Computed values

BaSrGeSe4 in Pm / PET-OMAD-S (machine-learned potential) (remark: doubtful: the cell and its end members may not have kept one structure) / mixing energy relative to Ba2GeSe4 and Sr2GeSe4 in the P21/m structure 8.410 meV atom⁻¹